PBE predicts that Ag2CeMg in #225 has a modulus of rigidity of 7 GPa and an elastic modulus (E) of 20 GPa.
HSE06 with spin-orbit coupling predicts that Bi2K2O12Ta2W in #7 has an energy gap Eg from the HSE06 hybrid functional with spin–orbit interaction of 2.45 eV, a VB-edge spin splitting Δv from HSE06 of 0.000 meV, a linear-in-k spin-splitting parameter of the valence band edge from HSE06 of 0.00 eV Å, a Rashba-like share of the spin pattern at the top of the valence band (HSE06 hybrid functional) of 0.0 %, a CBM spin splitting (HSE06) of 221 meV and a Rashba parameter at the conduction band minimum (HSE06) of 0.89 eV Å.
r2SCAN predicts that Ni4Si3 in Immm has a mass density of 6.88 g/cc, a cohesive energy of 5.04 eV atom⁻¹ and an electronic DOS g(EF) of 0.365 per eV per atom.
PBEsol predicts that AgAlO2 (silver aluminum oxide) in #194 has a lowest optical-branch frequency at the BZ center (negative for an imaginary mode) of 50.87 1/cm, an average lattice thermal conductivity at 300 K of 40.41 W m-1 K-1, a κL (⊥ c, 300 K) of 43.58 W m-1 K-1, a c-axis phonon thermal conductivity κph at T = 300 K of 34.07 W m-1 K-1 and an average lattice thermal conductivity of the isotopically pure crystal at 300 K of 40.90 W m-1 K-1.
PBEsol with the coupling to phonons predicts that Fe4Ge4ThY in #123 has an electronic heat capacity coefficient γel of 22.65 mJ/(mol K²).
Experiment gives LiI (Fm-3m) a band gap of 5.9 eV. HSE06 predicts that LiI in P63/mmc has a calculated bandgap energy of 5.3 eV.
r2SCAN+rVV10 gives HfHgS4Tl2 in #121 a total magnetic moment per atom of 0.0 μ_B/atom.
r2SCAN+rVV10 gives CrSeBr (chromium selenide bromide) in #38 (remark: the magnetic order is undecided) a maximum local magnetic moment of 2.94 μB, a saturation magnetisation μ_0M_s of 0.00 T and an energy gain of the FM state over the most stable alternative spin configuration of -1 meV per magnetic atom.
PBEsol predicts that CN2Zr3 in #164 has a total magnetic moment per atom of 0.0 μ_B/atom.
PBE predicts that BeHgS2 in R3m (+1.2% uniaxial strain along [0001]) has a me* of 0.15 m_e.
Measurements on MnBr2 (trigonal, P-3m1) find a formation enthalpy of -379 kJ/mol (298 K). r2SCAN+rVV10 predicts that MnBr2 (manganese dibromide) in #162 has a formation energy per atom of -1.2 eV atom⁻¹.
Experimentally, WO3 (P21/c) has a formation enthalpy of -200 kcal/mol, or -2.17 eV/atom. r2SCAN predicts that WO3 (tungstic oxide) in #176 has a formation energy per atom of -2.2 eV atom⁻¹.